Boltzmann equation in PET-MAD, on a structure that the potential relaxed and DFT didn't predicts that ordered MgGe₀.₅Si₀.₅N₂ in Pmn2₁, No. 31 (temperature: 300) has a directionally averaged lattice contribution to the thermal conductivity at 300 K (MLFF + BTE) of 61.70 W/mK, a MLIP-BTE lattice thermal conductivity κL in the best-conducting direction at 300 K of 71.33 W/mK, a lattice thermal conductivity along the least conductive direction at 300 K (BTE, machine-learned potential) of 46.99 W/mK, a κL anisotropy (max/min) at 300 K from the phonon BTE with an ML potential of 1.52, an average lattice thermal conductivity without isotope scattering at 300 K from the Boltzmann transport equation with a machine-learned interatomic potential of 66.78 W/mK and a mean frequency-normalised phonon linewidth at 300 K from MLIP-based Boltzmann transport of 0.41 %.